Calculated properties

Q: What does r²SCAN give for InPtGd [P-62m]?
A: The mean atomic volume is 22.1 Å3/atom.

Task: estimate the PBE+D4 result for B3 BeS (at 9 GPa).
Answer: hole effective mass (harmonic mean over directions) 0.440 m_e